First-principles data

Task: estimate the DFT (r2SCAN) result for VAlAsO in P4/nmm, No. 129.
Answer: theoretical density 5.16 g/cc

Q: What does r²SCAN+U give for CoPtGa2O6 in P-31m, No. 162?
A: The theoretical density is 7.64 g/cc and the ΔE vs. competing phases is 35 meV atom⁻¹.

Task: estimate the DFT (r2SCAN) result for Ta5MoC4 in P4mm.
Answer: theoretical density 14.07 g/cc, cohesive energy of the solid 8.19 eV/atom and DOS at E_F 0.269 per eV per atom

Q: What does DFT (r2SCAN) give for Rb2RaCu in P-3m1, No. 164?
A: The theoretical density is 3.09 g/cc and the cohesive energy of the solid is 1.67 eV/atom.

Q: What does DFT (r2SCAN) give for KNaPtO2 in P2_1/m, No. 11?
A: The theoretical density is 6.28 g/cc and the cohesive energy of the solid is 3.85 eV/atom.

Task: estimate the DFT (r2SCAN) result for IrAg in P-3m1.
Answer: theoretical density 16.10 g/cc, ΔE vs. competing phases 45 meV atom⁻¹, cohesive energy of the solid 4.95 eV/atom and DOS at E_F 0.58 per eV per atom

Task: estimate the DFT (r2SCAN) result for Ba5Mg4In4 in I4/m, No. 87 (remark: elastically unstable).
Answer: theoretical density 4.47 g/cc

In experiments on Mg2V2O7 (triclinic, P-1), the density is 3.26 g/cm³ (from X-ray cell).
Task: estimate the DFT (r2SCAN) result for Mg2V2O7 in C2/c, No. 15.
Answer: theoretical density 2.98 g/cc, ΔE vs. competing phases 9 meV atom⁻¹ and cohesive energy of the solid 5.74 eV/atom

Task: estimate the r²SCAN+rVV10 result for RbBiSe2 in R-3m, No. 166.
Answer: theoretical density 5.94 g/cc, ΔE vs. competing phases -43 meV atom⁻¹ and cohesive energy of the solid 3.11 eV/atom

Task: estimate the r²SCAN+rVV10 result for HfMoSe3Te in Pm, No. 6.
Answer: theoretical density 7.127 g/cc, average nearest-neighbour interatomic distance 2.636 angstrom, unit cell dimension a 6.297 angstrom, cell length b 3.755 angstrom, lattice parameter c 12.59 angstrom and β (conventional cell) 90.41 °

Q: What does r²SCAN+rVV10 give for WNi3P4 in P2_1/m, No. 11?
A: The theoretical density is 7.84 g/cc, the cohesive energy of the solid is 5.11 eV/atom and the DOS at E_F is 0.354 per eV per atom.

Task: estimate the r²SCAN+rVV10 result for Li6Cd2ZnSi3Se12 in Pmn2_1, No. 31.
Answer: theoretical density 4.07 g/cc, ΔE vs. competing phases 4 meV atom⁻¹ and cohesive energy of the solid 3.50 eV/atom

Q: What does DFT (r2SCAN) give for ZnGeC in R-3m, No. 166?
A: The theoretical density is 5.50 g/cc, the ΔE vs. competing phases is 489 meV atom⁻¹, the cohesive energy of the solid is 3.83 eV/atom and the DOS at E_F is 0.15 per eV per atom.

Q: What does DFT (r2SCAN) give for HfSe in I4_1md, No. 109?
A: The theoretical density is 11.04 g/cc, the average nearest-neighbour interatomic distance is 2.710 angstrom, the unit cell dimension a is 3.550 angstrom, the lattice parameter c is 12.29 angstrom and the average Se-site bond length (6 nearest neighbors) is 2.711 angstrom.

Q: What does r²SCAN+rVV10 give for Li3B13N14 in Pm, No. 6?
A: The theoretical density is 2.26 g/cc, the ΔE vs. competing phases is 53 meV atom⁻¹ and the cohesive energy of the solid is 6.40 eV/atom.

Task: estimate the DFT (r2SCAN) result for SrSnF6 in R-3, No. 148.
Answer: theoretical density 3.33 g/cc and cohesive energy of the solid 4.61 eV/atom